When Cu3CoTa4Nb4Ti4 in P-43m is calculated with MACE-MPA-0 (machine-learned potential) (remark: without LO-TO splitting), the maximum zone-center phonon frequency (no LO-TO splitting) is 206 cm⁻¹.
When HfO2(111) [Fm-3m] deposited on Ca2PI(0001) [R-3m] is calculated with r2SCAN+rVV10, the work per unit area to separate the interface into two free surfaces is 0.214 J m⁻², the shortest interatomic distance across the interface is 3.07 Å and the interface dipole is 0.452 eV.
We ran GGA-PBEsol on BiTa2Zr4Sb in P4/mmm (periodic 1/1 multilayer) and found that its mean density of states in a window of roughly ±0.4 eV centred on EF is 0.678 states/eV per atom.
When the Vac_O-N_O associate in monoclinic HfO2 in P2_1/c is calculated with r²SCAN, the transition level ε(4+/3+) measured from the VBM is 0.51 eV, the transition level ε(3+/+) measured from the VBM is 0.48 eV, the transition level ε(+/0) measured from the VBM is 3.26 eV, the transition level ε(0/-) measured from the VBM is 3.68 eV and the transition level ε(-/2-) measured from the VBM is 4.74 eV.
When GaCdICl4 in C2/m is calculated with r2SCAN+rVV10, the average volume per atom is 29.6 Å³/atom.
When AgPdYLa in F-43m is calculated with r²SCAN, the La 5d electron count per atom (filled states) is 2.4, the occupied La 5d band center relative to the Fermi level is -2.02 eV, the La 4f electron count per atom (filled states) is 0.2, the occupied La 4f band center relative to the Fermi level is -2.01 eV, the Y 4d electron count per atom (filled states) is 1.8 and the occupied Y 4d band center relative to the Fermi level is -2.02 eV.
We ran r²SCAN on W2Si in Fddd and found that its imaginary permittivity ε″ at 633 nm is 23.
When La2O3(01-11) [P-3m1] deposited on LaOF(101) [P4/nmm], coincidence cell 2 is calculated with r2SCAN+rVV10, the work per unit area to separate the interface into two free surfaces is 1.20 J m⁻², the shortest interatomic distance across the interface is 2.41 Å and the interface dipole is -0.838 eV.
We ran r²SCAN on Cr2AgYO8 in I-4 (remark: signs depend on the cell's orientation) and found that its second harmonic generation (SHG) coefficient d31 is -20.9 pm/V and its second harmonic generation (SHG) coefficient d14 is 1.46 pm/V.
When a chemically disordered alloy of ZnxSn1−xS (x = 0.933) in F-43m is calculated with r²SCAN (remark: The cell didn't keep the structure that is given, since its atoms moved up to 1.4 Å from their sites and the atoms of one kind of site moved 0.31 Å together, so its values are those of a distorted form), the mixing energy is 19.1 meV atom⁻¹, the mixing enthalpy interaction parameter is 0.613 eV per shared site, the theoretical density is 4.17 g/cm³ and the departure of the cell volume from Vegard's law (positive if larger) is -1.2 %.
When PdRhHf4 in Cmmm is calculated with r²SCAN, the calculated Eg (with SOC) is 0.00 eV.
When CuAuF6 in R-3 is calculated with r²SCAN, the ΔE_hull is 41 meV atom⁻¹, the cohesive energy Ec is 2.94 eV per atom, the theoretical density is 5.96 g/cm³ and the E_form (SOC) is -1.386 eV per atom.